zinc diarsenide [I4122], temperature: 300
functional: Boltzmann equation in PET-MAD, on a structure that the potential relaxed and DFT didn't
average κL at 300 K (MLIP, BTE): 4.08 W/m·K
MLIP-BTE lattice thermal conductivity κL in the best-conducting direction at 300 K: 5.58 W/m·K
LTC in the most thermally resistive direction at 300 K from the phonon Boltzmann equation with MLIP force constants: 3.33 W/m·K
κL anisotropy (max/min) at 300 K from the phonon BTE with an ML potential: 1.67
directionally averaged lattice thermal conductivity κL of the isotopically pure crystal at 300 K from the phonon BTE with an ML potential: 4.12 W/m·K
phonon ⟨Γ/ω⟩ at 300 K (MLIP, BTE): 2.09 %

Si0.57H0.3N0.13 glass (mass density 2.088 g cm⁻³)
functional: r2SCAN with HSE06's shift
remark: a learned potential made the glass; this method failed a lab check: refractive index
n at 633 nm: 3.116